First-principles data

TiCoNiRh [Pmmm] by r2SCAN → magnetic moment 1.66 μB/formula unit
YIr2B2 [#70] by PBE → magnetic moment 0.00 μB/formula unit
Sr2RhHfO6 [#12] by r2SCAN → magnetic moment 1.0 μB/formula unit
TaCr2S6 [#162] by HSE06+D3(BJ) (remark: another spin order may be lower) → magnetic moment 5.18 μB/formula unit
MnFe3O2(PO4)2 [P-1] by r²SCAN+U → magnetic moment 0.00 μB/formula unit
Ta3Sn [#223] by r2SCAN → magnetic moment 0.00 μB/formula unit
rutile HfO2 [#136] by r2SCAN → magnetic moment 0.00 μB/formula unit
NaAlI4 [#22] by PBE → magnetic moment 0.00 μB/formula unit